| Crystal | Space group | Theory | Remark | Result |
|---|---|---|---|---|
| Ir1 Ni2 O5 | C2/c | r2SCAN+U | - | magnetic moment 2.1 μB/formula unit |
| Fe5Ni | P4/mmm | DFT-PBEsol | not the ground state | total spin moment 12.16 μB per formula unit |
| Ca1 Ge1 Si1 | R-3m | r2SCAN+rVV10 | - | net moment 0.00 μB/formula unit |
| As4 Ba1 Pd2 | I4/mmm | DFT (r2SCAN) | - | magnetic moment 0.00 μB per formula unit |